1. Sc4SSe5 (C2/m), +0.8% uniaxial strain along [100]: DFT (r2SCAN) longest distance from Sc to its first shell of neighbours 2.809 Å, mean transverse strain -0.203 %